HSE06 gives TaAgCo4 (F-43m) (remark: doubtful) a volume of the unit cell (Z = 4) of 327.0 Å³ and a volume per atom of 13.63 Å³. MACE-MPA-0 (machine-learned potential) predicts that Pb3SnSeTe3 (R3m) has a volume of the unit cell (hexagonal axes, 24 atoms) of 803.4 Å³. r2SCAN predicts that Th3Ru2Al4 (P-6) has a volume of the unit cell of 189.8 Å³ and a number of formula units Z of 1. BLYP predicts that B19 TiPt has a volume of the unit cell of 65.60 Å³ and a number of formula units Z of 2. r2SCAN predicts that Mg4GaPb (P4/mmm) has a volume of the unit cell (6 atoms) of 146.2 Å³. PBEsol predicts that Mo3WN4 (P-6m2) has a volume of the unit cell of 79.58 Å³ and a number of atoms in the cell of 8. r2SCAN predicts that TaNiGe (Pnma) has a volume of the unit cell (12 atoms) of 167.9 Å³. rVV10 predicts that Ca2CuO3 (dicalcium cuprate) (Immm) has a volume of the unit cell of 153.4 Å³ and a number of atoms in the cell of 12.